## W2MoCoB3 in Cmcm, (100) surface, ending in W2MoCoB3 over W2MoCoB3
DFT (r2SCAN) results
surface formation energy: 4.2 J/m2

## (110) tetragonal Ag4Cu3 surface in I4/mmm
RPBE results
surface formation energy: 0.8 J/m2

## AgNi2O4 in P2/m, (11-3) surface
DFT (r2SCAN) results
surface formation energy: 0.5 J/m2

## (100) monoclinic La2O11Ti4 surface in C2/c, top layer O, then La
DFT (r2SCAN) results
surface formation energy: 1.0 J/m2

## (110) monoclinic B4Ba7S13 surface in C2/c, top layer half a plane of Ba2S2, then S
r2SCAN+rVV10 results
surface formation energy: 0.7 J/m2

## (101) tetragonal Al4GePt surface in P4/mmm, 3.4 Å film
DFT-PBEsol results
surface formation energy: 1.0 J/m2

## (100) rock-salt cesium fluoride surface in Fm-3m, top layer CsF, then CsF
DFT (r2SCAN) results
surface formation energy: 0.1 J/m2

## (001) tetragonal C4H6HgN8 surface in I4_1/a, top layer half a plane of Hg, then N, 2 N (out of N2H), CN, H (out of N2H), H, H, C, half a plane of Hg and N
r2SCAN+rVV10 results
surface formation energy: 0.3 J/m2